Simulation summary

compound  symmetry  method  result  experiment
Ti2AlN  P63/mmc  r2SCAN0  Debye temperature 803 K  Debye temperature 600 K (211 MAX phase, diffraction)
perovskite CaRhO3  Pnma, No. 62  r2SCAN  rigidity modulus 76.0 GPa; Young modulus 201 GPa; Poisson's ratio ν 0.32; crystallographic density Dx 5.63 g/cm3; incompressibility K 184 GPa; universal anisotropic index 0.33  -